First-principles data

LaPb4CsF12 [C2, monoclinic]
functional: DFT (r2SCAN)
density: 6.74 g/cm³
energy above competing phases: 20 meV/atom
cohesive energy: 4.48 eV/atom